First-principles data

Nb₂O₈TiW (space group Cmmm); PBEsol; cell volume V: 269.0 Å³; number of atoms in the cell: 24
B4 magnesium sulphide; vdW-DF-cx; unit-cell volume: 90.87 Å³; number of atoms in the cell: 4; volume per atom: 22.72 Å³
BGa₂InSb₄ (space group P3m1); PET-OMat-S (machine-learned potential); unit cell volume: 228.1 Å³; number of formula units Z: 1
CaPb₃Te₄ (space group R3̄m); r2SCAN; conventional cell volume (hexagonal axes): 826.8 Å³; number of formula units Z: 3; volume per atom: 34.45 Å³